First-principles data

Q: What does r²SCAN+rVV10 give for AcS$_6$Sb$_3$ (P2$_1$/m)?
A: The average Bader volume of Ac is 23.0 Å³, the average Bader volume of Sb is 23.5 Å³ and the average Bader volume of S is 28.2 Å³.

Task: estimate the r²SCAN result for La6Sn2CO (Fm-3m).
Answer: CIE L* 73, a* coordinate in CIELAB color space -2, yellowness (b*) -1 and CIELAB chroma C* 3